DFT results

We ran r²SCAN on monoclinic Sc₈SiTe₃ (space group #6) and found that its cell volume V (36 atoms) is 830.2 Å³.
We ran PET-MAD-S 1.6 (machine-learned potential) on orthorhombic MgPt₂CaSr (space group #44) and found that its cell volume V (Z = 2) is 233.6 Å³ and its volume per atom is 23.36 Å³.
We ran PBEsol on tetragonal ZrSnPb₂O₆ (space group #123) and found that its cell volume V is 138.9 Å³ and its number of atoms in the cell is 10.
We ran MACE-MPA-0 (machine-learned potential) on tetragonal AgNaO (space group #139) and found that its cell volume V is 440.0 Å³ and its number of atoms in the cell is 24.